Computed values

Calculations on Y$_8$RhAu$_2$ intermetallic (C2/m, No. 12) with r2SCAN yield an E above hull of 55 meV/atom, an atomisation energy per atom of 4.63 eV per atom, an electronic density of states at the Fermi level N(E$_F$) of 0.64 per eV per atom, a γ$_{bare}$ of 16.6 mJ/(mol K²), a ρ of 6.81 g/cm³ and a formation energy per atom including spin-orbit coupling of -0.539 eV per atom.
With r2SCAN, we obtain for chromium arsenide (CrAs$_3$) (Im$\bar{3}$, No. 204) an E above hull of 1 meV/atom, an atomisation energy per atom of 3.23 eV per atom, an electronic density of states at the Fermi level N(E$_F$) of 0.12 per eV per atom, a γ$_{bare}$ of 1.16 mJ/(mol K²) and a ρ of 5.65 g/cm³.
Calculations on Tb3Pd7P4 (C2/m) with r2SCAN yield an E above hull of 1 meV/atom, an electronic density of states at the Fermi level N(E$_F$) of 0.54 per eV per atom, a γ$_{bare}$ of 17.9 mJ/(mol K²) and a ρ of 9.59 g/cm³.
With r2SCAN, we obtain for scandium magnesium oxide (Sc$_2$MgO) (R$\bar{3}$m, No. 166) an E above hull of 60 meV/atom, an atomisation energy per atom of 4.73 eV per atom, an electronic density of states at the Fermi level N(E$_F$) of 0.63 per eV per atom, a γ$_{bare}$ of 6.00 mJ/(mol K²) and a ρ of 3.13 g/cm³.
Calculations on calcium rhodium boride (CaRh$_4$B$_4$) (P4$_2$/n, No. 86) with r2SCAN yield an E above hull of 11 meV/atom, an atomisation energy per atom of 5.98 eV per atom, an electronic density of states at the Fermi level N(E$_F$) of 0.38 per eV per atom, a γ$_{bare}$ of 8.01 mJ/(mol K²) and a ρ of 7.38 g/cm³.
With r²SCAN+rVV10, we obtain for Ag$_5$Te$_2$Se (C2/c, No. 15) an E above hull of 97 meV/atom, an atomisation energy per atom of 2.94 eV per atom, an electronic density of states at the Fermi level N(E$_F$) of 0.51 per eV per atom, a γ$_{bare}$ of 9.68 mJ/(mol K²), a ρ of 7.20 g/cm³ and a formation energy per atom including spin-orbit coupling of 0.007 eV per atom.
Calculations on Pd$_6$CuAl intermetallic (P4/mmm, No. 123) with r2SCAN yield an E above hull of 52 meV/atom, an atomisation energy per atom of 4.34 eV per atom, an electronic density of states at the Fermi level N(E$_F$) of 0.92 per eV per atom, a γ$_{bare}$ of 17.36 mJ/(mol K²) and a ρ of 10.56 g/cm³.
With r2SCAN, we obtain for BaRhSn (P213) an E above hull of 31 meV/atom, an atomisation energy per atom of 4.22 eV per atom, an electronic density of states at the Fermi level N(E$_F$) of 0.80 per eV per atom, a γ$_{bare}$ of 5.61 mJ/(mol K²), a ρ of 6.63 g/cm³ and a formation energy per atom including spin-orbit coupling of -0.643 eV per atom.
Calculations on zirconium gallium silicide (Zr$_5$GaSi$_3$) (P6$_3$/mcm, No. 193) with r2SCAN yield an E above hull of 108 meV/atom, an atomisation energy per atom of 5.83 eV per atom, an electronic density of states at the Fermi level N(E$_F$) of 0.60 per eV per atom, a γ$_{bare}$ of 12.78 mJ/(mol K²) and a ρ of 6.08 g/cm³.
Calculations on NpP$_2$IO$_8$ (P$\bar{1}$, No. 2) with r2SCAN yield an E above hull of 63 meV/atom, an atomisation energy per atom of 5.23 eV per atom, an electronic density of states at the Fermi level N(E$_F$) of 0.45 per eV per atom, a γ$_{bare}$ of 12.6 mJ/(mol K²) and a ρ of 3.93 g/cm³.
Calculations on strontium aluminum silicide (Sr$_2$AlSi$_3$) (Imm2, No. 44) with r2SCAN yield an E above hull of 30 meV/atom, an atomisation energy per atom of 3.95 eV per atom, an electronic density of states at the Fermi level N(E$_F$) of 0.36 per eV per atom, a γ$_{bare}$ of 5.10 mJ/(mol K²) and a ρ of 3.38 g/cm³.
Calculations on rubidium silver palladium bromide (Rb$_3$Ag$_2$PdBr$_9$) (P$\bar{3}$m1, No. 164) with r²SCAN+rVV10 yield an E above hull of 8 meV/atom, an atomisation energy per atom of 2.85 eV per atom, an electronic density of states at the Fermi level N(E$_F$) of 0.22 per eV per atom, a γ$_{bare}$ of 8.0 mJ/(mol K²) and a ρ of 4.85 g/cm³.